DFT results

formula	space group	theory	onset of opposite-spin states below the top of the valence band [eV]	CBM offset between the two spin channels [eV]
rhombohedral Rb4ScNp3S8	R-3m	r2SCAN+rVV10	2.18	0.33